Simulation summary

SbNS₂Cl₆ (Immm, no. 71) by r2SCAN+rVV10 => band gap pressure coefficient -169 meV/GPa, computed ∂Eg/∂(ln V) 2.54 eV, computed aV (lowest direct gap) 2.54 eV, bulk modulus B 15.1 GPa
Ca₄PtO₆ (R-3c, no. 167) by r2SCAN => band gap pressure coefficient 13.8 meV/GPa, computed ∂Eg/∂(ln V) -1.63 eV, computed aV (lowest direct gap) -1.23 eV, bulk modulus B 118 GPa
La₂MgCoO₆ (R-3, no. 148) by r2SCAN+U => band gap pressure coefficient -8.5 meV/GPa, computed ∂Eg/∂(ln V) 1.41 eV, computed aV (lowest direct gap) 1.41 eV, slope of ln(magnetic moment) vs. ln(volume) 1.40, bulk modulus B 167 GPa
NbVO₄ (P2₁/c, no. 14) by r2SCAN+U => band gap pressure coefficient -15.9 meV/GPa, computed ∂Eg/∂(ln V) 3.46 eV, computed aV (lowest direct gap) 2.52 eV, slope of ln(magnetic moment) vs. ln(volume) 0.30, bulk modulus B 218 GPa